skippenite (Bi2Se2Te) (space group R-3m), sheet, 3 layers; r2SCAN+D3(BJ); cleavage energy 0.3 J/m2
Sn2SSe3 (space group Pm), sheet, 2 layers; PET-MAD-S 1.6+D3(BJ) (machine-learned potential); cleavage energy 0.3 J/m2
rhombohedral SbGaSe2Te (space group R3m, no. 160), isolated sheet, 2 layers; r2SCAN+D3(BJ) (remark: doubtful: it includes the strain energy of another functional's geometry); cleavage energy 0.4 J/m2
monoclinic In6TeSSe4 (space group Cm, no. 8), isolated sheet, 1 layer; PBE+D3(BJ); cleavage energy 0.3 J/m2
monoclinic ScNbSe4 (space group P2/m, no. 10), isolated sheet, 2 layers; PBE+D3(BJ); cleavage energy 0.6 J/m2
triclinic In2GaSe3 (space group P1, no. 1), isolated sheet, 1 layer; PBE+D3(BJ); cleavage energy 0.3 J/m2
Bi2InSbTe6 (space group Cm), sheet, 2 layers; r2SCAN+D3(BJ); cleavage energy 0.3 J/m2
monoclinic YLuCl6 (space group C2, no. 5), isolated sheet, 4 layers; r2SCAN+D3(BJ)-ATM; cleavage energy 0.1 J/m2
rhombohedral Ti2PbBiO6 (space group R3, no. 146), isolated sheet, 2 layers; rVV10; cleavage energy 0.4 J/m2
1T-SnSe2 (space group P-3m1), sheet, 2 layers; PBE+D3(BJ); cleavage energy 0.4 J/m2
CdGeI4 (space group Pm), sheet, 2 layers; PBE+D3(BJ); cleavage energy 0.2 J/m2
In2SeS (space group P3m1), sheet, 2 layers; PBE+D3(BJ); cleavage energy 0.3 J/m2